Computed values

crystal	symmetry	system	functional	surface energy averaged over both terminations [J m⁻²]	average of the principal surface stresses (mean of both faces, tension positive) [N/m]
YCuIn(0001) surface	P-62m, hexagonal	outermost layer Cu2In3, subsurface Y3Cu and, on the other side, outermost layer Y3Cu, subsurface Cu2In3	DFT-r2SCAN	1.34	1.2
chalcopyrite BeSiAs2(101) surface	-	outermost layer As, subsurface Be and, on the other side, outermost layer Be, subsurface As	DFT-r2SCAN	1.31	2.4
Hf5B6(021) surface	Cmmm, orthorhombic	outermost layer Hf, subsurface Hf, Hf, Hf and B and, on the other side, outermost layer Hf, subsurface B	DFT-r2SCAN	3.31	2.4
ordered AgGaTe1.5S0.5(11-1) surface	C2, monoclinic	outermost layer AgTe, subsurface Ga and, on the other side, outermost layer Ag, subsurface Te	r2SCAN+rVV10	0.42	0.6
Y3Ni4B4C3	I4/mmm	(103) surface, ending in Y over Y and Ni and, on the other side, ending in Y over Ni	DFT-r2SCAN	2.39	0.7
kesterite CZTSe(001) surface	-	outermost layer a half-occupied layer of CuZn, subsurface 2 Se	DFT-r2SCAN	0.71	-0.2
Ca5Ag4Zn(100) surface	P4/mmm, tetragonal	outermost layer 5 Ca, subsurface Ag4Zn and, on the other side, outermost layer Ag4Zn, subsurface 5 Ca	DFT-r2SCAN	0.84	0.2
YPtP(10-10) surface	P-6m2, hexagonal	outermost layer P, subsurface Y and, on the other side, outermost layer Pt, subsurface Y	DFT-r2SCAN	1.78	2.8